Simulation summary

r²SCAN gives ScZrCoRu (space group P4mm, tetragonal) an E_above_hull of 13 meV/atom, an E_coh of 5.70 eV per atom, a N(EF) of 0.36 per eV per atom, an unrenormalised electronic heat capacity coefficient of 3.36 mJ/(mol K²) and a ρ of 7.45 g/cm³.
r2SCAN+rVV10 gives Co2TaTe2 (space group Pnma, orthorhombic) an E_above_hull of 52 meV/atom, an E_coh of 4.92 eV per atom, a N(EF) of 0.29 per eV per atom, an unrenormalised electronic heat capacity coefficient of 3.45 mJ/(mol K²), a ρ of 9.31 g/cm³ and a formation enthalpy with spin-orbit coupling of -0.254 eV per atom.
r²SCAN predicts that ScPd2ZnAl2 (space group P-3m1, trigonal) has an E_above_hull of 94 meV/atom, an E_coh of 4.18 eV per atom, a N(EF) of 0.42 per eV per atom, an unrenormalised electronic heat capacity coefficient of 5.88 mJ/(mol K²) and a ρ of 6.54 g/cm³.
r²SCAN predicts that Hf3RhAu2Al3 (space group P-62m, hexagonal) has an E_above_hull of 0.0 meV/atom, an E_coh of 5.46 eV per atom, a N(EF) of 0.40 per eV per atom, an unrenormalised electronic heat capacity coefficient of 8.37 mJ/(mol K²), a ρ of 11.62 g/cm³ and a formation enthalpy with spin-orbit coupling of -0.811 eV per atom.
r²SCAN gives La8Ag2Zn (space group C2/m, monoclinic) an E_above_hull of 10 meV/atom, an E_coh of 3.67 eV per atom, a N(EF) of 1.12 per eV per atom, an unrenormalised electronic heat capacity coefficient of 29.0 mJ/(mol K²) and a ρ of 6.65 g/cm³.
r²SCAN gives La2Mn3Sn5 (space group Ibam) an E_above_hull of 71 meV/atom, an E_coh of 3.79 eV per atom, a N(EF) of 0.51 per eV per atom, an unrenormalised electronic heat capacity coefficient of 11.9 mJ/(mol K²), a ρ of 7.08 g/cm³ and a formation enthalpy with spin-orbit coupling of -0.409 eV per atom.
r²SCAN predicts that Sc2Zr3Si4 (space group P2_1/c, monoclinic) has an E_above_hull of 36 meV/atom, an E_coh of 5.74 eV per atom, a N(EF) of 0.60 per eV per atom, an unrenormalised electronic heat capacity coefficient of 12.69 mJ/(mol K²) and a ρ of 4.63 g/cm³.
r²SCAN gives Ti5S2 (space group C2/c, monoclinic) an E_above_hull of 77 meV/atom, an E_coh of 5.16 eV per atom, a N(EF) of 0.78 per eV per atom, an unrenormalised electronic heat capacity coefficient of 12.88 mJ/(mol K²) and a ρ of 4.72 g/cm³.
r²SCAN gives HfRuPdGa (space group I-4m2, tetragonal) an E_above_hull of 68 meV/atom, an E_coh of 5.59 eV per atom, a N(EF) of 0.24 per eV per atom, an unrenormalised electronic heat capacity coefficient of 2.32 mJ/(mol K²), a ρ of 12.14 g/cm³ and a formation enthalpy with spin-orbit coupling of -0.693 eV per atom.
r²SCAN predicts that FePdCu (space group P21/m) has an E_above_hull of 77 meV/atom, an E_coh of 4.26 eV per atom, a N(EF) of 0.44 per eV per atom, an unrenormalised electronic heat capacity coefficient of 3.09 mJ/(mol K²) and a ρ of 9.63 g/cm³.
r²SCAN gives SrY4Pd5 (space group P4/mmm, tetragonal) an E_above_hull of 26 meV/atom, an E_coh of 4.71 eV per atom, a N(EF) of 0.57 per eV per atom, an unrenormalised electronic heat capacity coefficient of 13.3 mJ/(mol K²) and a ρ of 7.28 g/cm³.
r²SCAN gives Sr2MgAl (space group Fm-3m, cubic) an E_above_hull of 82 meV/atom, an E_coh of 2.31 eV per atom, a N(EF) of 0.70 per eV per atom, an unrenormalised electronic heat capacity coefficient of 6.56 mJ/(mol K²) and a ρ of 2.83 g/cm³.
r²SCAN gives Mn2CoZn (space group P4mm, tetragonal) an E_above_hull of 77 meV/atom, an E_coh of 3.27 eV per atom, a N(EF) of 0.35 per eV per atom, an unrenormalised electronic heat capacity coefficient of 3.32 mJ/(mol K²) and a ρ of 7.46 g/cm³.
r²SCAN predicts that Ti3Co2Zn3 (space group P-62m, hexagonal) has an E_above_hull of 65 meV/atom, an E_coh of 3.76 eV per atom, a N(EF) of 0.53 per eV per atom, an unrenormalised electronic heat capacity coefficient of 10.08 mJ/(mol K²) and a ρ of 6.77 g/cm³.
r2SCAN+rVV10 gives CuSbTe (space group Pnma) an E_above_hull of 20 meV/atom, an E_coh of 3.20 eV per atom, a N(EF) of 0.03 per eV per atom, an unrenormalised electronic heat capacity coefficient of 0.24 mJ/(mol K²), a ρ of 6.20 g/cm³ and a formation enthalpy with spin-orbit coupling of -0.048 eV per atom.
r²SCAN gives Zr3Tc2Cu (space group P4/mmm, tetragonal) an E_above_hull of 0.0 meV/atom, an E_coh of 5.94 eV per atom, a N(EF) of 0.73 per eV per atom, an unrenormalised electronic heat capacity coefficient of 10.32 mJ/(mol K²) and a ρ of 8.38 g/cm³.
r2SCAN+rVV10 predicts that Y2InAs (space group Cmcm, orthorhombic) has an E_above_hull of 39 meV/atom, an E_coh of 4.79 eV per atom, a N(EF) of 0.54 per eV per atom, an unrenormalised electronic heat capacity coefficient of 5.08 mJ/(mol K²) and a ρ of 5.82 g/cm³.
r²SCAN gives HfNb3Mn8 (space group Cm, monoclinic) an E_above_hull of 0.0 meV/atom, an E_coh of 4.38 eV per atom, a N(EF) of 0.77 per eV per atom, an unrenormalised electronic heat capacity coefficient of 21.6 mJ/(mol K²), a ρ of 8.29 g/cm³ and a formation enthalpy with spin-orbit coupling of -0.090 eV per atom.
r²SCAN gives HfTi2NiRh2Al3 (space group Amm2, orthorhombic) an E_above_hull of 47 meV/atom, an E_coh of 5.45 eV per atom, a N(EF) of 0.21 per eV per atom, an unrenormalised electronic heat capacity coefficient of 4.59 mJ/(mol K²), a ρ of 7.51 g/cm³ and a formation enthalpy with spin-orbit coupling of -0.776 eV per atom.
r²SCAN gives YPdAs (space group P-62m, hexagonal) an E_above_hull of 13 meV/atom, an E_coh of 4.99 eV per atom, a N(EF) of 0.11 per eV per atom, an unrenormalised electronic heat capacity coefficient of 0.75 mJ/(mol K²) and a ρ of 7.73 g/cm³.
r²SCAN gives Sc2FeGe2 (space group Pbam) an E_above_hull of 74 meV/atom, an E_coh of 4.74 eV per atom, a N(EF) of 0.45 per eV per atom, an unrenormalised electronic heat capacity coefficient of 5.25 mJ/(mol K²) and a ρ of 5.55 g/cm³.
r²SCAN predicts that ScCoSi3 (space group I4mm, tetragonal) has an E_above_hull of 85 meV/atom, an E_coh of 5.06 eV per atom, a N(EF) of 0.29 per eV per atom, an unrenormalised electronic heat capacity coefficient of 3.45 mJ/(mol K²) and a ρ of 4.31 g/cm³.
r²SCAN predicts that ScMgZnIn (space group Pmmm) has an E_above_hull of 52 meV/atom, an E_coh of 2.74 eV per atom, a N(EF) of 0.39 per eV per atom, an unrenormalised electronic heat capacity coefficient of 3.68 mJ/(mol K²) and a ρ of 5.18 g/cm³.
r²SCAN predicts that LaFe2GeC (space group Cmcm, orthorhombic) has an E_above_hull of 109 meV/atom, an E_coh of 5.22 eV per atom, a N(EF) of 0.31 per eV per atom, an unrenormalised electronic heat capacity coefficient of 3.65 mJ/(mol K²) and a ρ of 6.98 g/cm³.
r2SCAN+rVV10 predicts that Ta2TeSe3 (space group P-6m2) has an E_above_hull of 25 meV/atom, an E_coh of 5.33 eV per atom, a N(EF) of 0.46 per eV per atom, an unrenormalised electronic heat capacity coefficient of 6.60 mJ/(mol K²), a ρ of 8.52 g/cm³ and a formation enthalpy with spin-orbit coupling of -0.785 eV per atom.
r²SCAN predicts that ErRu2Si2 (space group I4/mmm, tetragonal) has an E_above_hull of 0.0 meV/atom, a N(EF) of 0.42 per eV per atom, an unrenormalised electronic heat capacity coefficient of 4.95 mJ/(mol K²) and a ρ of 8.68 g/cm³.
r²SCAN gives Hf6FeZn2 (space group P-62m, hexagonal) an E_above_hull of 74 meV/atom, an E_coh of 5.19 eV per atom, a N(EF) of 1.09 per eV per atom, an unrenormalised electronic heat capacity coefficient of 23.13 mJ/(mol K²), a ρ of 12.14 g/cm³ and a formation enthalpy with spin-orbit coupling of -0.108 eV per atom.
r²SCAN gives Y3Cu2Ge4 (space group C2/m, monoclinic) an E_above_hull of 0.0 meV/atom, an E_coh of 4.73 eV per atom, a N(EF) of 0.38 per eV per atom, an unrenormalised electronic heat capacity coefficient of 8.10 mJ/(mol K²) and a ρ of 6.42 g/cm³.
r2SCAN+rVV10 gives SrSbAs (space group Cm, monoclinic) an E_above_hull of 34 meV/atom, an E_coh of 3.45 eV per atom, a N(EF) of 0.16 per eV per atom, an unrenormalised electronic heat capacity coefficient of 1.11 mJ/(mol K²), a ρ of 5.48 g/cm³ and a formation enthalpy with spin-orbit coupling of -0.852 eV per atom.
r²SCAN gives Nb4W2Ga3C3 (space group C2/c) an E_above_hull of 49 meV/atom, an E_coh of 6.49 eV per atom, a N(EF) of 0.39 per eV per atom, an unrenormalised electronic heat capacity coefficient of 11.2 mJ/(mol K²), a ρ of 9.74 g/cm³ and a formation enthalpy with spin-orbit coupling of -0.399 eV per atom.
r²SCAN predicts that Nb3Ni2Pt3 (space group Immm, orthorhombic) has an E_above_hull of 80 meV/atom, an E_coh of 6.22 eV per atom, a N(EF) of 0.86 per eV per atom, an unrenormalised electronic heat capacity coefficient of 16.24 mJ/(mol K²), a ρ of 13.75 g/cm³ and a formation enthalpy with spin-orbit coupling of -0.506 eV per atom.
r²SCAN predicts that BaCa2Zn (space group I4/mmm, tetragonal) has an E_above_hull of 40 meV/atom, an E_coh of 2.01 eV per atom, a N(EF) of 0.85 per eV per atom, an unrenormalised electronic heat capacity coefficient of 8.00 mJ/(mol K²) and a ρ of 3.07 g/cm³.